Within r2SCAN meta-GGA, PdTi₂C (R3̄m) is found to have a nearest neighbours (Ti–C) of 2.11 Å and a nearest neighbours (Ti–Pd) of 2.77 Å. Within r²SCAN+rVV10, the ErAuSn(110)/trigonal SiO₂(011̄1) interface is found to have a work of separation of 1.81 J/m², a shortest distance across of 2.10 Å and an interface dipole of 0.0157 eV.